crystal & symmetry & system & theory & result \\
\hline
Zr$_{3}$O$_{4}$S$_{2}$ & No. 139 & - & DFT-r2SCAN & shear modulus 104 GPa; Young's modulus (Y) 266 GPa \\
In$_{2}$TeSe & No. 8 & free-standing 2D crystal, number of layers: 1 & PBE+D3(BJ) & cleavage energy 0.30 J/m^2 \\